{"formula": "Ag2B2Se3S", "sg": "C2, #5", "xc": "DFT (r2SCAN)", "hole mass (along b) [m_e]": 0.76, "hole mass (normal to the ab plane) [m_e]": 0.86, "hole mass (along a) [m_e]": 1.2}
{"formula": "Ce2ZrS5", "sg": "Pnma, #62", "xc": "DFT (r2SCAN)", "magnetisation [T]": 0.13}